compound; space group; functional; result
orthorhombic Fe2SiP; Pmc2_1; r²SCAN; ρλ along the worst axis 108 ×10⁻¹⁶ Ω m²
monoclinic CrCo3Ni2; C2/m; r²SCAN; "ρλ along the worst axis 14.9 ×10⁻¹⁶ Ω m²; degree of spin polarization of the current -11 %"